r²SCAN run on Cu₇Ag [P4/mmm, #123] finished: mean atomic volume = 12.2 Å³/atom
HSE06 run on K₆VBr₈ [Fm3̄m, #225] finished: magnitude of the largest V magnetic moment within atomic spheres = 2.64 μB
r²SCAN run on Tl₃CaCd₂F₉ [P3̄m1, #164] finished: mean atoms-in-molecules (AIM) basin volume for Tl = 28.9 Å³, mean atoms-in-molecules (AIM) basin volume for Ca = 11.1 Å³, mean atoms-in-molecules (AIM) basin volume for Cd = 13.5 Å³, mean atoms-in-molecules (AIM) basin volume for F = 15.0 Å³
r²SCAN run on K₂Th(AsO₄)₂ [P2₁/c, #14] finished: hole effective mass mh* at 16° from [001] = 15 m0, b-axis hole effective mass = 18 m0, hole effective mass at 16° from the a* axis = 26 m0
r2SCAN shifted to the HSE06 gap with spin–orbit coupling run on C₁₀H₁₃BiI₂O₂ [C2/c, #15] finished: n (λ = 589 nm, E at 42° to a) = 1.92, refractive index nb at 589 nm = 2.00, principal refractive index at 589 nm (axis inclined 16° to c) = 2.34
optB86b-vdW run on Ti2Ni3Cu [P-3m1], (11-20) surface, 8.3 Å film finished: workfunction = 4.35 eV
PBEsol run on Sr₂WO₄ [I4/mmm, #139], (100) in-plane biaxial strain of +2% finished: calculated E_gap = 0.00 eV
r²SCAN run on CsMnTiS₃ [P1̄, #2] finished: formation energy from the elements = -1.44 eV atom⁻¹